r²SCAN predicts that AlAu4Ga2Sr (R-3m) has a quadrupole coupling size (Ga) of 35.3 MHz, a highest NQR line (Ga) of 17.7 MHz, a field gradient Vzz (Al) of 0.61 ×10²¹ V/m², a field gradient's asymmetry (Al) of 0.00, a quadrupole coupling size (Al) of 2.18 MHz and a highest NQR line (Al) of 0.653 MHz.
r²SCAN gives Ca2AlF8 (C2/m) a quadrupole coupling size (Al) of 5.98 MHz and a highest NQR line (Al) of 1.79 MHz.
r2SCAN+rVV10 predicts that BaSrMgSbAs (Cmc21) has a quadrupole coupling size (Sr) of 39.0 MHz, a highest NQR line (Sr) of 6.46 MHz, a field gradient Vzz (Mg) of 0.71 ×10²¹ V/m², a field gradient's asymmetry (Mg) of 0.97, a quadrupole coupling size (Mg) of 3.41 MHz and a highest NQR line (Mg) of 0.908 MHz.
r²SCAN predicts that CSc2SnTi (P4/mmm) has a quadrupole coupling size (Ti) of 77.6 MHz, a highest NQR line (Ti) of 16.6 MHz, a field gradient Vzz (Sn) of -4.16 ×10²¹ V/m², a field gradient's asymmetry (Sn) of 0.00, a field gradient Vzz (C) of -0.88 ×10²¹ V/m² and a field gradient's asymmetry (C) of 0.00.
r²SCAN predicts that CCaGe2Mo2 (P4/mmm) has a quadrupole coupling size (Mo) of 9.87 MHz, a highest NQR line (Mo) of 2.75 MHz, a field gradient Vzz (Ge) of 1.26 ×10²¹ V/m², a field gradient's asymmetry (Ge) of 0.00, a quadrupole coupling size (Ge) of 5.98 MHz and a highest NQR line (Ge) of 0.996 MHz.
r²SCAN gives AcAlGaH (P3m1) a quadrupole coupling size (H) of 0.012 MHz and a highest NQR line (H) of 0.009 MHz.
r2SCAN+rVV10 gives Br5In4Rb (I4/m) a quadrupole coupling size (In) of 17.3 MHz and a highest NQR line (In) of 2.87 MHz.
r²SCAN predicts that GeRh4Sn3Sr2 (P-4m2) has a quadrupole coupling size (Ge) of 26.8 MHz and a highest NQR line (Ge) of 4.47 MHz.
r²SCAN predicts that GdO12P4Rb (P2_1/c) has a quadrupole coupling size (Gd) of 320 MHz and a highest NQR line (Gd) of 180 MHz.
r²SCAN predicts that Cu2MgSr (Pmmn) has a quadrupole coupling size (Mg) of 10.1 MHz, a highest NQR line (Mg) of 2.97 MHz, a field gradient Vzz (Cu) of 3.84 ×10²¹ V/m², a field gradient's asymmetry (Cu) of 0.16, a quadrupole coupling size (Cu) of 20.4 MHz and a highest NQR line (Cu) of 10.2 MHz.
r2SCAN+rVV10 gives C11H8BrN3O (P-1) a quadrupole coupling size (Br) of 551 MHz and a highest NQR line (Br) of 276 MHz.
r2SCAN+U gives rhombohedral lanthanum nickel manganese oxide a quadrupole coupling size (Ni) of 0.357 MHz, a highest NQR line (Ni) of 0.179 MHz, a field gradient Vzz (Mn) of 0.28 ×10²¹ V/m², a field gradient's asymmetry (Mn) of 0.00, a quadrupole coupling size (Mn) of 2.24 MHz and a highest NQR line (Mn) of 0.673 MHz.
r²SCAN gives NiPdBi2 (P-3m1) a quadrupole coupling size (Pd) of 90.5 MHz, a highest NQR line (Pd) of 27.2 MHz, a field gradient Vzz (Bi) of 11.6 ×10²¹ V/m², a field gradient's asymmetry (Bi) of 0.00, a quadrupole coupling size (Bi) of 118 MHz and a highest NQR line (Bi) of 19.7 MHz.
r2SCAN+rVV10 predicts that BCsK2P2 (C2/c) has a quadrupole coupling size (K) of 2.70 MHz, a highest NQR line (K) of 1.49 MHz, a field gradient Vzz (B) of -2.92 ×10²¹ V/m², a field gradient's asymmetry (B) of 0.02, a quadrupole coupling size (B) of 2.86 MHz and a highest NQR line (B) of 1.43 MHz.
r2SCAN+rVV10 predicts that C4H5N3BrCl (P-1) has a quadrupole coupling size (Cl) of 4.92 MHz and a highest NQR line (Cl) of 2.80 MHz.
r2SCAN+U predicts that Mg2VF6 (P42/mnm) has a quadrupole coupling size (V) of 1.71 MHz and a highest NQR line (V) of 0.332 MHz.
r2SCAN+U gives Br4I2NpRb2 (I4/mmm) a quadrupole coupling size (I) of 203 MHz, a highest NQR line (I) of 61.0 MHz, a field gradient Vzz (Br) of 7.20 ×10²¹ V/m², a field gradient's asymmetry (Br) of 0.25, a quadrupole coupling size (Br) of 53.8 MHz and a highest NQR line (Br) of 27.2 MHz.
r2SCAN+U predicts that HfMnO12S3 (R3c) has a quadrupole coupling size (Hf) of 134 MHz, a highest NQR line (Hf) of 28.7 MHz, a field gradient Vzz (S) of -3.91 ×10²¹ V/m², a field gradient's asymmetry (S) of 0.39, a quadrupole coupling size (S) of 6.56 MHz and a highest NQR line (S) of 3.36 MHz.
r²SCAN gives Pd9Sb2Sr (I4_1/amd) a quadrupole coupling size (Sb) of 127 MHz and a highest NQR line (Sb) of 36.5 MHz.
r2SCAN+rVV10 gives Au3Bi2Ge2 (C2/m) a quadrupole coupling size (Bi) of 190 MHz and a highest NQR line (Bi) of 29.0 MHz.
r²SCAN predicts that Au6InLa2 (P-3m1) has a quadrupole coupling size (In) of 77.6 MHz and a highest NQR line (In) of 12.9 MHz.
r²SCAN gives La2PdAl (P4/mmm) a quadrupole coupling size (Pd) of 11.3 MHz, a highest NQR line (Pd) of 3.38 MHz, a field gradient Vzz (Al) of -1.49 ×10²¹ V/m², a field gradient's asymmetry (Al) of 0.00, a quadrupole coupling size (Al) of 5.28 MHz and a highest NQR line (Al) of 1.58 MHz.
r²SCAN predicts that AuPt2Zn3Zr3 (P-62m) has a quadrupole coupling size (Zn) of 7.70 MHz and a highest NQR line (Zn) of 2.09 MHz.
r²SCAN predicts that CsRuOsO6 (Imma) has a quadrupole coupling size (Ru) of 50.8 MHz and a highest NQR line (Ru) of 15.0 MHz.
r²SCAN predicts that PdPt3Ta (C2/c) has a quadrupole coupling size (Pd) of 120 MHz and a highest NQR line (Pd) of 32.2 MHz.
r²SCAN gives Ba3Ga2HfO8 (P-3m1) a quadrupole coupling size (Hf) of 480 MHz and a highest NQR line (Hf) of 103 MHz.
r²SCAN gives F8GeZn2 (C2/m) a quadrupole coupling size (Ge) of 12.5 MHz and a highest NQR line (Ge) of 2.08 MHz.
r²SCAN predicts that Ca3Ni4Al4 (I-43m) has a quadrupole coupling size (Ni) of 0.435 MHz, a highest NQR line (Ni) of 0.218 MHz, a field gradient Vzz (Al) of -3.32 ×10²¹ V/m², a field gradient's asymmetry (Al) of 0.00, a quadrupole coupling size (Al) of 11.8 MHz and a highest NQR line (Al) of 3.53 MHz.
r2SCAN+rVV10 predicts that InNa3Se8U3 (R-3m) has a quadrupole coupling size (In) of 16.7 MHz and a highest NQR line (In) of 2.79 MHz.
r²SCAN gives F6GaSr (R-3m) a quadrupole coupling size (Ga) of 7.74 MHz, a highest NQR line (Ga) of 3.87 MHz, a field gradient Vzz (F) of -6.81 ×10²¹ V/m² and a field gradient's asymmetry (F) of 0.23.
r²SCAN gives Au2MgSnSr (I-4m2) a quadrupole coupling size (Mg) of 2.10 MHz and a highest NQR line (Mg) of 0.629 MHz.
r²SCAN predicts that GeLi2Se4Th (P2/m) has a quadrupole coupling size (Ge) of 8.00 MHz and a highest NQR line (Ge) of 1.33 MHz.